Simulation summary

Within r2SCAN, Ca2PtRhZn (Imm2) is found to have a ħω_p of 4.46 eV, an RMS Fermi velocity of 6.70 ×10⁵ m/s, a λ × ρ0 of 17.3 ×10⁻¹⁶ Ω m², a lowest free-carrier plasma energy of 3.62 eV, a largest intraband plasma frequency of 4.95 eV and a figure of merit ρλ along the optimal transport axis of 14.7 ×10⁻¹⁶ Ω m². Ca3Pt3Ge (C2/m) was studied in r2SCAN, where its ħω_p equals 3.27 eV, its RMS Fermi velocity equals 4.78 ×10⁵ m/s, its λ × ρ0 equals 23.8 ×10⁻¹⁶ Ω m², its lowest free-carrier plasma energy equals 2.24 eV, its largest intraband plasma frequency equals 3.97 eV and its figure of merit ρλ along the optimal transport axis equals 18.0 ×10⁻¹⁶ Ω m². Within r2SCAN, Au12Ba2Pt5 (R-3m) is found to have a ħω_p of 3.44 eV, an RMS Fermi velocity of 4.52 ×10⁵ m/s, a λ × ρ0 of 20.7 ×10⁻¹⁶ Ω m², a lowest free-carrier plasma energy of 3.22 eV, a largest intraband plasma frequency of 3.86 eV and a figure of merit ρλ along the optimal transport axis of 18.0 ×10⁻¹⁶ Ω m². PtAlTeO6 (P42nm) was studied in r2SCAN, where its ħω_p equals 2.18 eV, its RMS Fermi velocity equals 2.75 ×10⁵ m/s, its λ × ρ0 equals 29.9 ×10⁻¹⁶ Ω m², its lowest free-carrier plasma energy equals 1.09 eV, its largest intraband plasma frequency equals 2.55 eV and its figure of merit ρλ along the optimal transport axis equals 21.8 ×10⁻¹⁶ Ω m². SrMgPd2Si2 (P-3m1) was studied in r2SCAN, where its ħω_p equals 5.40 eV, its RMS Fermi velocity equals 7.45 ×10⁵ m/s, its λ × ρ0 equals 13.5 ×10⁻¹⁶ Ω m², its lowest free-carrier plasma energy equals 1.73 eV, its largest intraband plasma frequency equals 6.50 eV and its figure of merit ρλ along the optimal transport axis equals 9.57 ×10⁻¹⁶ Ω m². C2Nb4PS (P-6m2) was studied in r2SCAN, where its ħω_p equals 4.78 eV, its RMS Fermi velocity equals 5.72 ×10⁵ m/s, its λ × ρ0 equals 13.3 ×10⁻¹⁶ Ω m², its lowest free-carrier plasma energy equals 3.69 eV, its largest intraband plasma frequency equals 5.23 eV and its figure of merit ρλ along the optimal transport axis equals 11.3 ×10⁻¹⁶ Ω m². Within r2SCAN, Mo15Se19 (R-3c) is found to have a ħω_p of 0.66 eV, an RMS Fermi velocity of 0.99 ×10⁵ m/s, a λ × ρ0 of 123 ×10⁻¹⁶ Ω m², a lowest free-carrier plasma energy of 0.51 eV, a largest intraband plasma frequency of 0.73 eV and a figure of merit ρλ along the optimal transport axis of 107 ×10⁻¹⁶ Ω m². NiRhRuV (Pmmm) was studied in r2SCAN, where its ħω_p equals 5.14 eV, its RMS Fermi velocity equals 4.50 ×10⁵ m/s, its λ × ρ0 equals 9.07 ×10⁻¹⁶ Ω m², its lowest free-carrier plasma energy equals 4.41 eV, its largest intraband plasma frequency equals 5.90 eV and its figure of merit ρλ along the optimal transport axis equals 7.04 ×10⁻¹⁶ Ω m². Within r2SCAN, Al6AuCuLa2 (P4mm) is found to have a ħω_p of 4.04 eV, an RMS Fermi velocity of 7.04 ×10⁵ m/s, a λ × ρ0 of 22.7 ×10⁻¹⁶ Ω m², a lowest free-carrier plasma energy of 3.59 eV, a largest intraband plasma frequency of 4.25 eV and a figure of merit ρλ along the optimal transport axis of 20.8 ×10⁻¹⁶ Ω m². Within r2SCAN, C3Nb4Si3Ta2 (C2/c) is found to have a ħω_p of 4.17 eV, an RMS Fermi velocity of 5.60 ×10⁵ m/s, a λ × ρ0 of 16.8 ×10⁻¹⁶ Ω m², a lowest free-carrier plasma energy of 3.78 eV, a largest intraband plasma frequency of 4.86 eV and a figure of merit ρλ along the optimal transport axis of 12.9 ×10⁻¹⁶ Ω m². Cu2Sn4Y3 (C2/m) was studied in r2SCAN, where its ħω_p equals 3.05 eV, its RMS Fermi velocity equals 5.49 ×10⁵ m/s, its λ × ρ0 equals 30.4 ×10⁻¹⁶ Ω m², its lowest free-carrier plasma energy equals 2.50 eV, its largest intraband plasma frequency equals 3.38 eV and its figure of merit ρλ along the optimal transport axis equals 25.8 ×10⁻¹⁶ Ω m². InNi9Sb2 (P4/mmm) was studied in r2SCAN, where its ħω_p equals 2.42 eV, its RMS Fermi velocity equals 2.83 ×10⁵ m/s, its λ × ρ0 equals 25.0 ×10⁻¹⁶ Ω m², its lowest free-carrier plasma energy equals 2.03 eV, its largest intraband plasma frequency equals 2.59 eV and its figure of merit ρλ along the optimal transport axis equals 21.9 ×10⁻¹⁶ Ω m². Ba3Ca2Sb4 (C2/m) was studied in r²SCAN+rVV10, where its ħω_p equals 0.49 eV, its RMS Fermi velocity equals 2.35 ×10⁵ m/s, its λ × ρ0 equals 532 ×10⁻¹⁶ Ω m², its lowest free-carrier plasma energy equals 0.15 eV, its largest intraband plasma frequency equals 0.71 eV and its figure of merit ρλ along the optimal transport axis equals 296 ×10⁻¹⁶ Ω m². GaNi2Y6 (Immm) was studied in r2SCAN, where its ħω_p equals 1.64 eV, its RMS Fermi velocity equals 1.63 ×10⁵ m/s, its λ × ρ0 equals 33.5 ×10⁻¹⁶ Ω m², its lowest free-carrier plasma energy equals 1.52 eV, its largest intraband plasma frequency equals 1.83 eV and its figure of merit ρλ along the optimal transport axis equals 28.6 ×10⁻¹⁶ Ω m².